First-principles data

crystal  space group  system  method  remark  result
orthorhombic CdCu$_2$ZnO$_4$  No. 47  -  PBEsol+DMFT  -  maximum long-time d-shell magnetic moment in the paramagnetic phase 0.841 μ_B; maximum instantaneous local moment of a d shell 0.939 μ_B
Fe5PtPdNi3  P4mm  -  PBEsol+DMFT  -  maximum long-time d-shell magnetic moment in the paramagnetic phase 2.506 μ_B; maximum instantaneous local moment of a d shell 2.754 μ_B
trigonal TiSn$_2$S$_6$  No. 162  -  PBEsol+DMFT  -  maximum long-time d-shell magnetic moment in the paramagnetic phase 0.000 μ_B; maximum instantaneous local moment of a d shell 1.385 μ_B
trigonal CoPt$_2$Ni$_9$  No. 164  -  PBEsol+DMFT  -  maximum long-time d-shell magnetic moment in the paramagnetic phase 1.619 μ_B; maximum instantaneous local moment of a d shell 1.885 μ_B
orthorhombic Cu$_2$SnSiO$_6$  No. 25  applied [100]–[010] shear of +2.25%  PBEsol+DMFT  not the ground state  maximum long-time d-shell magnetic moment in the paramagnetic phase 0.858 μ_B; maximum instantaneous local moment of a d shell 0.941 μ_B
tetragonal Nb$_4$TaC$_4$  No. 87  -  PBEsol+DMFT  -  maximum long-time d-shell magnetic moment in the paramagnetic phase 0.067 μ_B; maximum instantaneous local moment of a d shell 1.664 μ_B; effective mass enhancement 1.046
MnNiSTe  R3m  -  PBEsol+DMFT  -  maximum long-time d-shell magnetic moment in the paramagnetic phase 3.969 μ_B; maximum instantaneous local moment of a d shell 4.075 μ_B
hexagonal InVSe$_2$  No. 187  applied [0001]–[1$\bar{1}$00] shear of +1.5%  PBEsol+DMFT  -  maximum long-time d-shell magnetic moment in the paramagnetic phase 0.392 μ_B; maximum instantaneous local moment of a d shell 1.909 μ_B; effective mass enhancement 1.344